DFT results

| Formula | Symmetry | Functional | Volume [Å³ per atom] |
|---|---|---|---|
| monoclinic La2RhAuSn2 | P2_1/m | r2SCAN meta-GGA | 25 |